Calculated properties

- triclinic MoSe4 [P1, triclinic]: r²SCAN+rVV10 ρ 5.71 g/cc, energy above the convex hull of competing phases 44 meV per atom, cohesive energy E_c 3.77 eV per atom
- PdS6Br2 [P-1]: r²SCAN+rVV10 EFG V_zz (Br) 40.6 ×10²¹ V/m², EFG asymmetry parameter η at the Br site 0.09, absolute value of the nuclear quadrupole coupling constant of bromine 303 MHz, Br NQR frequency ν_NQR (highest line) 152 MHz
- triclinic Y5Co2O12 (0 1 0) surface [P1, triclinic], outermost layer 2 Y, subsurface 4 O: r²SCAN+U directionally averaged tensile surface stress 0.0 N/m
- SrY2F8 [C2/m]: PET-MAD-S 1.6 (machine-learned potential) enthalpy of formation -4.4 eV per atom
- monoclinic Li2ScPaSe4 [P2/m, monoclinic]: HSE06 theoretical bandgap 0.0 eV
- monoclinic Sr2FeRuO6 (2 0 -1) surface [C2/m, monoclinic], outermost layer a half layer of Fe, subsurface SrO2, from the bulk band edges: HSE06 surface ionization potential (IP) 4.9 eV
- Cr4OF11 [C2], at 300 K: r²SCAN+U frequency at which the normalised accumulated lattice thermal conductivity reaches 50% 80 cm-1, frequency at which the normalised accumulated lattice thermal conductivity reaches 90% 188 cm-1
- monoclinic ZrTi2Ni4As4 [Pm, monoclinic], hole transport: HSE06 + spin-orbit coupling Seebeck coefficient S at T = 300 K and doping concentration 1e+18 cm⁻³ 0 μV/K, Seebeck coefficient S at T = 300 K and doping concentration 1e+19 cm⁻³ 0 μV/K, Seebeck coefficient S at T = 300 K and doping concentration 1e+20 cm⁻³ 6 μV/K, Seebeck coefficient S at T = 300 K and doping concentration 1e+21 cm⁻³ 20 μV/K
- MgRh on GaN(0001): r2SCAN interface energy 1.48 J m-2
- InPS3Se [P1], -3% uniaxial strain along [001]: HISS theoretical bandgap 3.6 eV
- ZnSnP2(110)/InGaP2(100) [zincblende (110)]: r²SCAN+rVV10 with dielectric-dependent hybrid r²SCAN band edges (remark: not checked against measurements) valence-band offset (film minus the substrate) 0.07 eV, conduction-band offset (film minus the substrate) -0.05 eV
- tetragonal SrCaBiF2 [I4mm, tetragonal]: r2SCAN minimum Ca–F interatomic distance 2.34 Å, minimum Sr–F interatomic distance 2.47 Å, minimum Ca–Bi interatomic distance 3.50 Å